{"compound": "manganese(II) metaphosphate (MnP2O6)", "space_group": "C2/c", "method": "r²SCAN+U", "electron DOS effective mass [m₀]": 0.32, "electron effective density of states (Nc) at 300 K [cm⁻³]": 4.4e+18, "spacing of the two lowest conduction bands in the spin channel of the CBM [eV]": 0.82, "exchange splitting between the conduction band minima of the two spin channels [eV]": 0.23, "effective hole mass [m₀]": 44, "valence band DOS mass [m₀]": 11}
{"compound": "La2YMg", "space_group": "P4mm", "method": "r2SCAN", "cell volume per atom [Å³ per atom]": 33.5}